Computed values

Q: What does HSE06 hybrid DFT give for K2TlClF4 (P4/mmm)?
A: The calculated minimum direct band gap is 2.29 eV.

Q: What does PET-MAD-S 1.6 (machine-learned potential) give for trigonal InAl$_2$N$_3$ (P-3m1)?
A: The direction-averaged lattice contribution to the thermal conductivity at 300 K is 10.88 W/(m K), the κ$_L$ (⊥ c, 300 K) is 11.07 W/(m K), the lattice contribution to the c-axis thermal conductivity at 300 K is 10.50 W/(m K) and the mean κ$_{lat}$ of the monoisotopic crystal at T = 300 K is 10.89 W/(m K).